Cs₂UO₂Se₂ (space group C2/m), at 300 K
functional: r2SCAN+rVV10
median mean free path of heat-carrying phonons: 14 nm
median group velocity vg of the heat carriers: 1.4 km/s
median phonon scattering time for heat-carrying modes: 9.3 ps

nickel monosilicide (space group C2/m)
functional: DFT (r2SCAN)
single-crystal elastic constant C11: 367 GPa
single-crystal elastic constant C12: 137 GPa
single-crystal elastic constant C13: 127 GPa
single-crystal elastic constant C22: 160 GPa
single-crystal elastic constant C23: 137 GPa
single-crystal elastic constant C33: 329 GPa

manganese orthostannate (space group Imma)
functional: r2SCAN+U
dE_g/dP: 5.6 meV/GPa
theoretical derivative of the band gap with respect to ln V: -0.81 eV
theoretical direct-gap volume deformation potential aV: -0.46 eV
relative change in magnetic moment per unit volumetric strain, (dM/M)/(dV/V): 0.11
bulk modulus B: 143 GPa

Ti₄CuAu (space group P4/mmm)
functional: DFT (r2SCAN)
K0: 141 GPa

Rb₂LaBiSe₄ (space group P2/m), at 1 GPa
functional: DFT (r2SCAN)
transverse elastic wave velocity in the polycrystal: 1.999 km/s
elastic-constant Debye temperature TD: 207.7 K

Rb₂Nb₆VCl₁₈ (space group R3̄), at 300 K
functional: r2SCAN+U
frequency at 50% cumulative lattice thermal conductivity for 100 nm grains: 33 cm^-1
frequency at 90% cumulative lattice thermal conductivity for 100 nm grains: 143 cm^-1

Pd₃InAl (space group P2₁/m)
functional: DFT (r2SCAN)
density of states at the Fermi energy: 0.30 per eV per atom

tetragonal WSi₂ (110)/cubic MgAu (111) junction
functional: r2SCAN+rVV10
ideal work of separation: 2.56 J m⁻²
shortest interfacial contact distance: 2.47 Å
Φ(WSi₂) − Φ(MgAu): -0.0692 eV

Bi₄Te₃ (space group R3̄m)
functional: GFN1-xTB (tight binding)
lowest ω_opt(Γ) (< 0 if imaginary): 16.82 cm^-1

LuRu₂Si₂(001) surface (space group I4/mmm), another cut
functional: DFT (r2SCAN)
specific surface energy: 1.73 J m⁻²

La₂Pd₄InAl (space group P3̄m1)
functional: DFT (r2SCAN)
La 5d partial density of states at the Fermi level per eV per La atom: 0.59
La 4f partial density of states at the Fermi level per eV per La atom: 0.077
Pd 4d partial density of states at the Fermi level per eV per Pd atom: 0.15
In 5s partial density of states at the Fermi level per eV per In atom: 0.045
In 5p partial density of states at the Fermi level per eV per In atom: 0.65
Al 3p partial density of states at the Fermi level per eV per Al atom: 0.62

Mg₂ZnMoN₄ (space group I4̄2m)
functional: DFT (r2SCAN)
highest linear electro-optical (Pockels) coefficient: 2.01 pm/V
maximum electro-optic figure of merit n³r: 26.1 pm/V
maximum electro-optic figure of merit n³r/ε (ε along the field): 2.25 pm/V

W₂Ir₅Pt (space group Amm2)
functional: DFT (r2SCAN)
volume-normalized absorption cross section of a small nanosphere in water (400–700 nm): 6.5 μm²/μm³
volume-normalized absorption cross section of a small nanosphere in water (700–1350 nm): 3.7 μm²/μm³

YCuOSe (space group P4/nmm), vanadium atom occupying a Cu lattice site
functional: r2SCAN with HSE06 band edges
(-1/-2) double acceptor level above the valence band: 2.36 eV

chalcopyrite silver indium selenide(101) surface
functional: r2SCAN+rVV10
specific surface energy: 0.46 J m⁻²

Sc₂RuZn₂(101) surface (space group I4/mmm), 9.4 Å film
functional: r2SCAN+SOC
remark: doubtful
density of states within about 0.2 eV of the Fermi energy: 0.363 states/eV per atom

cubic GaAs (110) on top of cubic Si (110)
functional: r2SCAN+rVV10
VBO (GaAs − Si): 0.08 eV
experiment: the interface of Si with GaAs: valence band offset = 0.05 eV (in size, photoemission)

YGa (space group Cmcm)
functional: HSE12s
density of states within about 0.2 eV of the Fermi energy: 0.683 states/eV per atom
Fermi-surface average of vF: 3.321 10⁵ m/s

Hf₄VFe₅ (space group P4/mmm)
functional: DFT (r2SCAN)
density of states at the Fermi energy: 0.50 per eV per atom

Cd2Ge2As3P (space group C2), electrons
functional: HSE06 + SOC
maximum S²σ/τ at room temperature: 0.94 ×10¹⁰ W/(m K² s)
maximum S²σ/τ at 600 K: 2.7 ×10¹⁰ W/(m K² s)
maximum S²σ/τ at 900 K: 11 ×10¹⁰ W/(m K² s)

Ir₂Ga (space group P2/m)
functional: DFT (r2SCAN)
DOS at EF with SOC: 0.50 per eV per atom

Sr₂MoO₅ (space group P1), electrons as charge carriers
functional: HSE06 + SOC
maximum S²σ/τ at room temperature: 9.8 ×10¹⁰ W/(m K² s)
maximum S²σ/τ at 600 K: 19 ×10¹⁰ W/(m K² s)
maximum S²σ/τ at 900 K: 26 ×10¹⁰ W/(m K² s)

InCr(BO₃)₂ (space group R3̄)
functional: r2SCAN+U
298 K rms displacement ⟨u_c²⟩^(1/2) of indium atoms: 0.060 Å
root-mean-square displacement of indium perpendicular to the c axis at 298 K: 0.059 Å
298 K rms displacement ⟨u_c²⟩^(1/2) of chromium atoms: 0.057 Å
root-mean-square displacement of chromium perpendicular to the c axis at 298 K: 0.052 Å
298 K rms displacement ⟨u_c²⟩^(1/2) of boron atoms: 0.071 Å
root-mean-square displacement of boron perpendicular to the c axis at 298 K: 0.060 Å

NiCuAuZn (space group Pmmm)
functional: DFT (r2SCAN)
mean imaginary part of the interband dielectric function from 800 to 2500 nm: 35

monoclinic cobalt monogermanide
functional: DFT (r2SCAN)
interband ε2 at 3 eV: 11
interband ε2 at 5 eV: 16

Y₂Au₄ZnAl₃ (space group P4̄m2)
functional: DFT (r2SCAN)
R(450 nm): 40 %
R(550 nm): 51 %
R(633 nm): 69 %
R(650 nm): 70 %

sodium yttrium orthosilicate (space group Pnma)
functional: DFT (r2SCAN)
phonon free energy Fph(50 K): 76 meV per atom
phonon free energy Fph(100 K): 75 meV per atom
phonon free energy Fph(200 K): 67 meV per atom
phonon free energy Fph(298 K): 52 meV per atom
phonon free energy Fph(600 K): -28 meV per atom
phonon free energy Fph(1000 K): -188 meV per atom

Cs₄VS₄ (space group P4₂/nmc)
functional: r2SCAN + SOC
m_orb(V) for M ∥ c: -0.005 Bohr magnetons
orbital magnetic moment of vanadium with spins along the a axis: -0.023 Bohr magnetons

Sc2BiS (space group R-3m)
functional: r2SCAN+rVV10
shear modulus of elasticity: 50 GPa
Young's modulus: 124 GPa

rutile SnO2 (space group P42/mnm), Nb on Sn's site next to Sb on Sn's site
functional: hybrid DFT (HSE06)
remark: at or just beyond a band edge in HSE06
(+1/0) donor level above the valence band: 3.08 eV
(+1/0) donor level below the conduction band: -0.24 eV

SmCu4Ag (space group F-43m)
functional: DFT (r2SCAN)
Drude plasma frequency: 3.22 eV
square root of the mean-square Fermi velocity: 3.62 ×10⁵ m/s
interconnect figure of merit ρλ: 20.3 ×10⁻¹⁶ Ω m²

Cu₂CdSiS₄(100) surface (space group I4̄2m), 10.8 Å film
functional: hybrid DFT (HSE06)
surface ionization potential: 6.73 eV